Calculations on ordered InAs0.8Sb0.2 (R3m, rhombohedral) (at 2 GPa) with GGA-PBEsol yield a frequency of the lowest Γ-point optical mode (negative values denote imaginary frequencies) of 24.94 1/cm.